## KBeAs [P63/mmc]
DD-RSH-CAM with spin-orbit coupling results
theoretical band gap: 2.0 eV

## Cd2SiO4 [Fddd]
revPBE results
theoretical band gap: 1.5 eV

## Bi2LaLi2Na [P-3m1, trigonal]
optB88-vdW results
theoretical band gap: 0.3 eV

## AuCuPd4Sn2 [Pmmm, orthorhombic]
SOGGA11 results
theoretical band gap: 0.0 eV

## Gd12In3O24Pb [R-3, rhombohedral]
HSE06 results
theoretical band gap: 1.1 eV

## Ag2Cd2Se5Sn [C2/m, monoclinic]
HSE06 results
theoretical band gap: 0.0 eV

## B4MoV [Immm, orthorhombic]
HISS results
theoretical band gap: 0.0 eV

## Cs2Hg2I4Br2·H2O [Pc, monoclinic]
HSE06 results
theoretical band gap: 2.9 eV